Compound & Space group & Theory & Result \\
\hline
monoclinic CsH$_{2}$N & P2$_{1}$/m, #11 & DFT-PBEsol & unit cell volume (8 atoms) 137.4 Å³; volume per atom 17.17 Å³ \\
rhombohedral Al$_{5}$N$_{2}$P$_{3}$ & R3m, #160 & DFT-HSE06 & unit cell volume (hexagonal axes, 30 atoms) 482.3 Å³; volume per atom 16.08 Å³ \\
triclinic MoTeO$_{6}$ & P$\bar{1}$, #2 & DFT-r2SCAN & unit cell volume (32 atoms) 386.6 Å³ \\
Cu16Cd8GeSi7Se24S8 & Cm & r2SCANh & unit cell volume 2762 Å³; number of atoms in the cell 128 \\
monoclinic Ba$_{2}$TcF$_{8}$ & C2/m, #12 & DFT-r2SCAN & unit cell volume (Z = 2) 398.6 Å³ \\
W4N3 & Cmmm & DFT-PBEsol & unit cell volume 153.0 Å³; number of formula units Z 2; volume per atom 10.93 Å³ \\
Mg2AgGa & Fm-3m & DFT-r2SCAN & unit cell volume (Z = 4) 292.5 Å³ \\
Hf8Pt & I4/mmm & SevenNet-l3i5 (machine-learned potential) & unit cell volume (18 atoms) 379.9 Å³; volume per atom 21.11 Å³ \\